Ta4Nb2C5 (C2/m)
functional: r²SCAN
cell volume: 264.9 Å³
number of formula units Z: 2

Ga2TeS (P-3m1)
functional: r2SCAN+D3(BJ)
volume of the unit cell: 412.4 Å³
number of formula units Z: 4
volume per atom: 25.77 Å³

Ni6SnSb (P-6m2)
functional: HSE12
unit cell volume: 98.79 Å³
number of formula units Z: 1

Al2S3 (R-3)
functional: GGA-PBEsol
conventional cell volume (hexagonal axes): 524.2 Å³
number of atoms in the cell: 30
volume per atom: 17.47 Å³